| formula | space group | functional | result |
|---|---|---|---|
| Co3 Cu1 Nb2 | R-3m | mBEEF | cell volume V (hexagonal axes) 224.0 Å³; number of formula units Z 3 |
| Rb2Mn5Te6 | F222 | PBE | unit cell volume 1789 Å³; number of formula units Z 4; volume per atom 34.41 Å³ |
| Ba1 Co1 Gd2 O5 | Immm | r2SCAN+U | cell volume V 256.9 Å³; number of atoms in the cell 18 |
| Al1 In2 Sb3 | I-4m2 | r²SCAN | unit cell volume (12 atoms) 398.4 Å³ |
| Cd4 Mg2 Na1 Te8 Y1 | P-3m1 | r²SCAN | unit cell volume (Z = 1) 546.9 Å³; volume per atom 34.18 Å³ |
| Sr3CaAg6In2 | Pm | r²SCAN | cell volume 312.3 Å³; number of formula units Z 1 |
| Co1 Ir3 | Imm2 | PBE | unit-cell volume (8 atoms) 110.8 Å³ |
| Cd2 Hg1 Se5 Zn2 | Cm | PBEsol | unit-cell volume 531.2 Å³; number of formula units Z 2 |
| Bi2 La1 Pb2 | R-3m | r²SCAN | volume of the conventional unit cell (hexagonal axes, Z = 3) 547.5 Å³ |
| AlIn3SbN3 | R3m | PBEsol | cell volume V (hexagonal axes) 428.9 Å³; number of atoms in the cell 24; volume per atom 17.87 Å³ |
| Bi1 S3 Sb1 | R3m | PET-OMat-S+D3(BJ) (machine-learned potential) | volume of the unit cell (hexagonal axes, 15 atoms) 370.1 Å³; volume per atom 24.67 Å³ |
| Cu1 Mg1 Se4 Zn2 | I-42m | MACE-MPA-0 (machine-learned potential) | unit cell volume 388.6 Å³; number of atoms in the cell 16; volume per atom 24.29 Å³ |